{"compound": "Cs2Ga2As2O", "space_group": "C2/m", "method": "HSE06", "calculated minimum direct band gap [eV]": 1.80, "calculated energy gap including spin-orbit interaction [eV]": 1.65}